La2MgAl3 (P63/mmc) by DFT (r2SCAN) => resistivity × MFP, worst axis 27.6 ×10⁻¹⁶ Ω m²
Ca2Cu3 (Cmce) by DFT (r2SCAN) => resistivity × MFP, worst axis 24.1 ×10⁻¹⁶ Ω m²
Au2SbSe (Cm) by DFT (r2SCAN) => resistivity × MFP, worst axis 125 ×10⁻¹⁶ Ω m²
BaAg2AuIn (Imm2) by DFT (r2SCAN) => resistivity × MFP, worst axis 23.9 ×10⁻¹⁶ Ω m²
VTe2 (P-6m2) by r2SCAN+rVV10 => resistivity × MFP, worst axis 152 ×10⁻¹⁶ Ω m², current spin polarization 6 %
CrPd4Pt (Pmmm) by DFT (r2SCAN) => resistivity × MFP, worst axis 11.5 ×10⁻¹⁶ Ω m²
LiGdSi2 (Pnma) by DFT (r2SCAN) => resistivity × MFP, worst axis 71.2 ×10⁻¹⁶ Ω m², current spin polarization 32 %
Pd7AgAs2 (I4/mmm) by DFT (r2SCAN) => resistivity × MFP, worst axis 17.2 ×10⁻¹⁶ Ω m²
MgTi4Ir5 (P4/mmm) by DFT (r2SCAN) => resistivity × MFP, worst axis 18.6 ×10⁻¹⁶ Ω m²
Ba2GaAl2 (C2/m) by DFT (r2SCAN) => resistivity × MFP, worst axis 98.2 ×10⁻¹⁶ Ω m²
TiRhAu (Imm2) by DFT (r2SCAN) => resistivity × MFP, worst axis 24.5 ×10⁻¹⁶ Ω m²
Ga4BiSb2Te (I-42m) by r2SCAN+rVV10 => resistivity × MFP, worst axis 32.9 ×10⁻¹⁶ Ω m²
CoAl6 (Cmcm) by DFT (r2SCAN) => resistivity × MFP, worst axis 14.4 ×10⁻¹⁶ Ω m²
HfZrTiPd4As4 (Pm) by DFT (r2SCAN) => resistivity × MFP, worst axis 375 ×10⁻¹⁶ Ω m²
Ca2AuSb (Amm2) by r2SCAN+rVV10 => resistivity × MFP, worst axis 132 ×10⁻¹⁶ Ω m²
La2Ir3AuSi4 (P-4m2) by DFT (r2SCAN) => resistivity × MFP, worst axis 59.2 ×10⁻¹⁶ Ω m²